Compound; Symmetry; Functional; Result
monoclinic Al₂CaO₄; P2₁/m; DFT-PBEsol; "cell volume V (14 atoms) 144.5 Å³; volume per atom 10.32 Å³"
rhombohedral Sb₂Te₃; -; r²SCAN+D3(BJ); "unit-cell volume (hexagonal axes, Z = 3) 490.2 Å³; volume per atom 32.68 Å³"
orthorhombic Sr₂PN₃; Cmcm; DFT-r2SCAN; unit cell volume (Z = 4) 362.6 Å³
orthorhombic ordered Sb₂Te₀.₅S₂.₅; Pmn2₁; r²SCAN+D4; unit cell volume (20 atoms) 549.0 Å³
trigonal LaNa₃Br₆; P-31c; r²SCAN+rVV10; "unit cell volume 635.8 Å³; number of atoms in the cell 20"
hexagonal BeNaP; P6₃/mmc; DFT (LDA); conventional cell volume (Z = 2) 97.66 Å³
tetragonal AlCuSrBaO₃Te; P4/nmm; HSE06+D3; "volume of the unit cell 254.4 Å³; number of formula units Z 2; volume per atom 15.90 Å³"
trigonal OsBaGeO₆; P312; DFT-r2SCAN; "volume of the unit cell 130.4 Å³; number of formula units Z 1; volume per atom 14.49 Å³"
WMo3N4; C2/m; PET-OMAD-S (machine-learned potential); "unit-cell volume (16 atoms) 157.3 Å³; volume per atom 9.833 Å³"
triclinic C₅H₉CuNO₅; P-1; r²SCAN+rVV10; "cell volume V 381.4 Å³; number of atoms in the cell 42"
monoclinic LuSbO₄; P2/c; DFT-r2SCAN; "unit cell volume 149.8 Å³; number of formula units Z 2; volume per atom 12.48 Å³"
HfSnO2; P321; DFT-PBEsol; "cell volume V 189.7 Å³; number of atoms in the cell 12"
tetragonal MoZrN; P4/nmm; r²SCAN-L; "unit-cell volume 81.28 Å³; number of formula units Z 2"
rhombohedral NbCd₂S₂; R3m; r²SCAN+rVV10; conventional cell volume (hexagonal axes, 15 atoms) 301.2 Å³
trigonal Ga₃AlBa₂O₈; P3; DFT-HSE06; "volume of the unit cell 220.2 Å³; number of formula units Z 1; volume per atom 15.73 Å³"
orthorhombic PbSi₄C; Imm2; DFT (LDA); "volume of the conventional unit cell (12 atoms) 224.8 Å³; volume per atom 18.73 Å³"